Computed values

NaAlMo2O8 (space group P-3m1)
functional: r²SCAN
net magnetic moment μ: 0.00 μB per atom

magnesium vanadium oxide MgVO3 (space group Cm)
functional: r²SCAN
net magnetic moment μ: 0.00 μB per atom